potassium terbium sulfide KTbS₂ in R-3m, no. 166, P incorporated on the S sublattice, under the most favorable growth conditions for the defect by r2SCAN+rVV10 with HSE06 band edges (remark: further charges may be stable) => formation energy with the Fermi level at midgap 1.36 eV
Sr₂InGeTe₅ in Cmc2₁, no. 36 by r2SCAN+rVV10 => Te 5s PDOS per atom integrated over occupied states 1.8, occupied Te 5s band center relative to the Fermi level -10.70 eV, Te 5p PDOS per atom integrated over occupied states 4.7, occupied Te 5p band center relative to the Fermi level -2.07 eV
gallium aluminum nitride GaAl₂N₃ in Cc, no. 9, interstitial N by r2SCAN with HSE06 band edges (remark: further charges may be stable) => acceptor level (−1/0) above Ev 2.98 eV, acceptor level (−1/0) below Ec 1.58 eV
chalcopyrite magnesium silicon arsenide by r2SCAN => effective e33 along the optimum direction 0.14 C/m², longitudinal d_max 1.7 pC/N, largest piezoelectric shear constant d 4.8 pC/N, absolute hydrostatic piezoelectric constant dh 0.0 pC/N, max. longitudinal piezo voltage constant g 17.8 mV m/N, square of the maximum thickness-mode electromechanical coupling factor 0.2 %
Sc2MgPd2 in Immm by r2SCAN => density of states at the Fermi level 0.74 per eV per atom
cubic CaZrO3 in Pm-3m by r2SCAN+rVV10 => cohesive energy E_coh 6.79 eV/atom
Rb₂ThBr₅Cl in I4mm, no. 107 by r2SCAN+SOC => valence-band spin splitting 11 meV, α (VB spin splitting) 0.17 eV Å, conduction band spin-splitting energy 0.00 meV
Ba₅ZrN₄F₂ in Amm2, no. 38 by r2SCAN => dNN(Zr–N) 2.10 Å, dNN(Ba–N) 2.55 Å, dNN(Ba–F) 2.71 Å